Au4Sb2Te3 (C2/m) by r2SCAN+rVV10 -> nearest-neighbour bond length d(Au–Te) 2.74 Å, nearest-neighbour bond length d(Au–Sb) 2.79 Å
FeCo5 (P-1) by r²SCAN -> nearest-neighbour spacing d(Co–Co) 2.42 Å, nearest-neighbour bond length d(Fe–Co) 2.42 Å
V3Sb(PO4)6 (P1) by r²SCAN -> nearest-neighbour bond length d(P–O) 1.50 Å, nearest-neighbour bond length d(V–O) 1.81 Å, nearest-neighbour bond length d(Sb–O) 1.95 Å
C8H5ClN2O6 (P-1) by r2SCAN+rVV10 -> nearest-neighbour bond length d(C–H) 1.08 Å, nearest-neighbour bond length d(C–O) 1.21 Å, nearest-neighbour bond length d(O–N) 1.22 Å, nearest-neighbour spacing d(C–C) 1.38 Å, nearest-neighbour bond length d(C–Cl) 1.71 Å
C4H2CoN2O5S (P21) by r2SCAN+rVV10 -> nearest-neighbour bond length d(O–H) 0.98 Å, nearest-neighbour bond length d(C–O) 1.24 Å, nearest-neighbour bond length d(C–N) 1.33 Å, nearest-neighbour bond length d(N–S) 1.63 Å, nearest-neighbour bond length d(Co–O) 2.00 Å
Tl3PbMn2Cl9 (P-3m1) by r2SCAN+U+rVV10 -> nearest-neighbour bond length d(Mn–Cl) 2.45 Å, nearest-neighbour bond length d(Pb–Cl) 2.81 Å, nearest-neighbour bond length d(Tl–Cl) 3.29 Å
CsPuO4 (P21/c) by r²SCAN -> nearest-neighbour bond length d(Pu–O) 1.81 Å, nearest-neighbour bond length d(Cs–O) 3.03 Å
ZnB3O4(OH)3 (P21/c) by r²SCAN -> nearest-neighbour bond length d(H–O) 0.97 Å, nearest-neighbour bond length d(B–O) 1.35 Å, nearest-neighbour bond length d(Zn–O) 1.92 Å
AgGaCl4 (P-42c) by r2SCAN+rVV10 -> nearest-neighbour bond length d(Ga–Cl) 2.19 Å, nearest-neighbour bond length d(Ag–Cl) 2.56 Å
Na5HF4 (R-3m) by r²SCAN -> nearest-neighbour bond length d(Na–F) 2.30 Å, nearest-neighbour bond length d(Na–H) 2.35 Å
ThRuGa2 (P21/m) by r²SCAN -> nearest-neighbour bond length d(Ru–Ga) 2.63 Å, nearest-neighbour bond length d(Th–Ru) 2.70 Å
Fr2LiTlF6 (Fm-3m) by r²SCAN -> nearest-neighbour bond length d(Tl–F) 2.20 Å, nearest-neighbour bond length d(Li–F) 2.26 Å, nearest-neighbour bond length d(Fr–F) 3.15 Å
TlFeNpO6 (P-31c) by r²SCAN -> nearest-neighbour bond length d(Fe–O) 2.02 Å, nearest-neighbour bond length d(Np–O) 2.06 Å, nearest-neighbour bond length d(Tl–O) 2.29 Å
Gd3AgGeS7 (P63) by r²SCAN -> nearest-neighbour bond length d(Ge–S) 2.18 Å, nearest-neighbour bond length d(Ag–S) 2.43 Å, nearest-neighbour bond length d(Gd–S) 2.81 Å
Ca3Mg2Ni7 (R-3m) by r²SCAN -> nearest-neighbour spacing d(Ni–Ni) 2.45 Å, nearest-neighbour bond length d(Mg–Ni) 2.56 Å, nearest-neighbour bond length d(Ca–Ni) 2.90 Å, nearest-neighbour bond length d(Ca–Mg) 3.00 Å
AgZn4 (Immm) by r²SCAN -> nearest-neighbour spacing d(Zn–Zn) 2.62 Å, nearest-neighbour bond length d(Ag–Zn) 2.72 Å
ScMgNiPd (F-43m) by r²SCAN -> nearest-neighbour bond length d(Mg–Ni) 2.74 Å, nearest-neighbour bond length d(Sc–Ni) 2.74 Å, nearest-neighbour bond length d(Sc–Pd) 2.74 Å
MnCo6As4 (P-6m2) by r²SCAN -> nearest-neighbour bond length d(Co–As) 2.26 Å, nearest-neighbour bond length d(Mn–As) 2.77 Å
MgAu2Al (P4/mmm) by r²SCAN -> nearest-neighbour bond length d(Au–Al) 2.72 Å, nearest-neighbour bond length d(Mg–Au) 2.88 Å
PbWF5 (C2/c) by r2SCAN+U -> nearest-neighbour bond length d(W–F) 2.05 Å, nearest-neighbour bond length d(Pb–F) 2.38 Å
Ba3SnS4 (Pmm2) by r2SCAN+rVV10 -> nearest-neighbour bond length d(Sn–S) 2.66 Å, nearest-neighbour bond length d(Ba–S) 3.09 Å
LiAgTe (F-43m) by r²SCAN -> nearest-neighbour bond length d(Ag–Te) 2.82 Å, nearest-neighbour bond length d(Li–Ag) 2.82 Å
MgNi6Sn (P-6m2) by r²SCAN -> nearest-neighbour spacing d(Ni–Ni) 2.46 Å, nearest-neighbour bond length d(Mg–Ni) 2.60 Å, nearest-neighbour bond length d(Ni–Sn) 2.61 Å
C10H12CoN6O6 (C2/c) by r2SCAN+rVV10 -> nearest-neighbour bond length d(O–H) 0.99 Å, nearest-neighbour bond length d(N–H) 1.01 Å, nearest-neighbour bond length d(C–H) 1.08 Å, nearest-neighbour bond length d(C–O) 1.26 Å, nearest-neighbour bond length d(C–N) 1.33 Å, nearest-neighbour bond length d(Co–O) 2.04 Å
Zr3TiCu2 (P4/mmm) by r²SCAN -> nearest-neighbour bond length d(Zr–Cu) 2.82 Å, nearest-neighbour bond length d(Zr–Ti) 3.00 Å
Zn3Co2Fe12O24 (Imm2) by r2SCAN+U -> nearest-neighbour bond length d(Co–O) 1.85 Å, nearest-neighbour bond length d(Fe–O) 1.88 Å, nearest-neighbour bond length d(Zn–O) 1.97 Å
RaNiH6 (R-3m) by r²SCAN -> nearest-neighbour bond length d(Ni–H) 1.49 Å, nearest-neighbour bond length d(Ra–H) 2.86 Å
ZrPdSb2 (P4/nmm) by r²SCAN -> nearest-neighbour bond length d(Pd–Sb) 2.69 Å, nearest-neighbour spacing d(Sb–Sb) 3.00 Å, nearest-neighbour bond length d(Zr–Sb) 3.10 Å
LuNiGa4 (Cmcm) by r²SCAN -> nearest-neighbour bond length d(Ni–Ga) 2.33 Å, nearest-neighbour spacing d(Ga–Ga) 2.60 Å, nearest-neighbour bond length d(Lu–Ga) 2.84 Å
Rb2TiP2 (Ibam) by r2SCAN+rVV10 -> nearest-neighbour bond length d(Ti–P) 2.39 Å, nearest-neighbour bond length d(Rb–P) 3.41 Å
Nd3Cu3Sb4 (I-43d) by r²SCAN -> nearest-neighbour bond length d(Cu–Sb) 2.70 Å, nearest-neighbour bond length d(Nd–Cu) 2.98 Å
Sc3Pt4Zn4 (Immm) by r²SCAN -> nearest-neighbour bond length d(Pt–Zn) 2.50 Å, nearest-neighbour bond length d(Sc–Pt) 2.81 Å